Au1 Pd1 [P-6m2, hexagonal] by DFT-LDA -> volume of the conventional unit cell (Z = 1) 30.90 Å³
Cs1 P1 Sr1 [Pnma, orthorhombic] by r2SCAN meta-GGA -> volume of the conventional unit cell (12 atoms) 425.6 Å³, volume per atom 35.47 Å³
AlGaV2O8 [P-1] by DFT (PBEsol) -> volume of the conventional unit cell 225.7 Å³, number of atoms in the cell 24, volume per atom 9.404 Å³
L12 AuCu3 [Pm-3m, cubic] by PW91 -> volume of the conventional unit cell (4 atoms) 54.67 Å³
C2 Cl1 Mo1 Sc2 [P-3m1, trigonal] by r2SCAN meta-GGA -> volume of the conventional unit cell 81.66 Å³, number of formula units Z 1
Ge3 N8 Sn3 [R3, rhombohedral] by r2SCAN+rVV10 -> volume of the conventional unit cell (hexagonal axes) 547.4 Å³, number of formula units Z 3, volume per atom 13.03 Å³
Na1 O3 Rb1 Ti1 [Cmcm, orthorhombic] by DFT (PBEsol) -> volume of the conventional unit cell (24 atoms) 355.0 Å³, volume per atom 14.79 Å³
caustic soda [P21/m, monoclinic] by PBE+D3(BJ) -> volume of the conventional unit cell (Z = 2) 59.66 Å³
KRb3Ge2As4 [Cm] by DFT (PBEsol) -> volume of the conventional unit cell 645.0 Å³, number of formula units Z 2
Li2Sc3AsS4 [R-3m] by r2SCAN meta-GGA -> volume of the conventional unit cell (hexagonal axes, 30 atoms) 598.5 Å³
Al2 Au2 Sn1 [P3m1, trigonal] by MACE-MPA-0 (machine-learned potential) -> volume of the conventional unit cell (Z = 1) 106.9 Å³
Na2 S2 Sr1 [P-3m1, trigonal] by HSE06 hybrid DFT -> volume of the conventional unit cell 123.2 Å³, number of formula units Z 1
Be4 O1 Te3 [P-43m, cubic] by r2SCAN meta-GGA -> volume of the conventional unit cell (Z = 1) 141.8 Å³
YAl3N4 [Pm-3m] by PET-MAD-S 1.6 (machine-learned potential) -> volume of the conventional unit cell 82.61 Å³, number of atoms in the cell 8
Y2PdMn3Sn4 [P-4m2] by r2SCAN meta-GGA -> volume of the conventional unit cell (Z = 1) 224.4 Å³
Heusler Fe2VSn by r2SCAN+rVV10 -> volume of the conventional unit cell (Z = 4) 217.6 Å³
defect chalcopyrite cadmium gallium sulfide by optB86b-vdW -> volume of the conventional unit cell (Z = 2) 315.4 Å³, volume per atom 22.53 Å³
cadmium(II) selenide [R-3m, rhombohedral] by HSE06+D3 -> volume of the conventional unit cell (hexagonal axes) 334.5 Å³, number of formula units Z 6
sodium lanthanum titanate [P4/mmm, tetragonal] by SevenNet-0 (machine-learned potential) -> volume of the conventional unit cell (10 atoms) 119.7 Å³
Ag47 S24 Tl1 [Amm2, orthorhombic] by r2SCANh -> volume of the conventional unit cell 2972 Å³, number of atoms in the cell 144
La1 Mn2 N1 Si1 [Cmcm, orthorhombic] by DFT (PBEsol) -> volume of the conventional unit cell 287.1 Å³, number of atoms in the cell 20, volume per atom 14.36 Å³
Al2 Co1 Ga1 O6 [P2/c, monoclinic] by r2SCAN meta-GGA -> volume of the conventional unit cell (40 atoms) 351.2 Å³
D022 VAl3 [I4/mmm] by DFT (PBEsol) -> volume of the conventional unit cell 115.2 Å³, number of formula units Z 2
Cu2 Hg1 Se4 Si1 [I-42m, tetragonal] by DFT-LDA -> volume of the conventional unit cell (Z = 2) 343.5 Å³
N1 V3 Zn2 [P4132, cubic] by r2SCAN meta-GGA -> volume of the conventional unit cell 277.2 Å³, number of atoms in the cell 24
antimony arsenide [P213, cubic] by r2SCAN+rVV10 -> volume of the conventional unit cell 225.1 Å³, number of formula units Z 4
Hf3 Nb4 [Fmm2, orthorhombic] by PET-OMat-S (machine-learned potential) -> volume of the conventional unit cell 557.5 Å³, number of atoms in the cell 28
gadolinium indate [R-3c, rhombohedral] by DFT (PBEsol) -> volume of the conventional unit cell (hexagonal axes, 30 atoms) 398.9 Å³, volume per atom 13.30 Å³
L21 TiCu2Al by r2SCAN meta-GGA -> volume of the conventional unit cell 214.2 Å³, number of atoms in the cell 16
titanium monoarsenide [Fm-3m, cubic] by DFT-LDA -> volume of the conventional unit cell (8 atoms) 131.0 Å³
As1 Cs1 [Cmcm, orthorhombic] by r2SCAN meta-GGA -> volume of the conventional unit cell 313.2 Å³, number of formula units Z 4, volume per atom 39.15 Å³
Ca3GaO [Pm-3m] by AM05 -> volume of the conventional unit cell 107.1 Å³, number of atoms in the cell 5